Calculated properties

| compound | symmetry | functional | result |
|---|---|---|---|
| TiHf2In | P4/mmm | PET-MAD-S 1.6 (machine-learned potential) | volume of the unit cell 82.72 Å³; number of formula units Z 1 |
| CaSiGe | P3m1 | DFT (PBE) | cell volume V 68.18 Å³; number of atoms in the cell 3; volume per atom 22.73 Å³ |